Simulation summary

formula  symmetry  theory  formation energy per atom [eV atom⁻¹]
CuO4Ru  P2_1/c, monoclinic  r²SCAN  -0.85